First-principles data

Sc4HfRu [P4/mmm], (110) surface, 4.5 Å film by GGA-PBEsol -> work function φ 3.47 eV
ullmannite-type BiIrS, (110) facet, terminated by S over Ir by r2SCAN meta-GGA -> work function φ 4.94 eV
tetragonal V₂O(PO₄) [I4₁/amd], (101) facet, terminated by O over O and 3 V by r2SCAN meta-GGA -> work function φ 3.66 eV
cubic PrTi₂Al₂₀ [Fd3̄m], (100) facet, terminated by a half-occupied layer of Al over 2 Al by r2SCAN meta-GGA -> work function φ 4.15 eV
rhombohedral Y₂Ir₃Al [R3̄m], (011̄2) facet, terminated by Y over 2 Ir by r2SCAN meta-GGA -> work function φ 3.05 eV
cubic Ca₆Ag₁₆N [Im3̄m], (110) facet, terminated by a half-occupied layer of Ca over Ca₂Ag₄N by r2SCAN meta-GGA -> work function φ 2.71 eV
B2 TiPt [Pm-3m], (310) surface, ending in TiPt over TiPt by r2SCAN meta-GGA -> work function φ 4.06 eV
cubic TiFeIrSi [F4̄3m], (100) facet by r2SCAN meta-GGA -> work function φ 4.28 eV
tetragonal PrRu₂P₂ [I4/mmm], (103) facet, terminated by Ru over P by r2SCAN meta-GGA -> work function φ 4.04 eV
HoIn3 [Pm-3m], (100) surface, ending in 2 In over HoIn by r2SCAN meta-GGA -> work function φ 4.22 eV
hexagonal Y₃Mg₃IrPdCu [P6̄], (112̄0) facet, terminated by Y over Y and IrPdCu by r2SCAN meta-GGA -> work function φ 2.97 eV
tetragonal Ti₂TaNbN₄ [I4/mmm], (100) facet, 10.8 Å film by r2SCAN meta-GGA -> work function φ 2.89 eV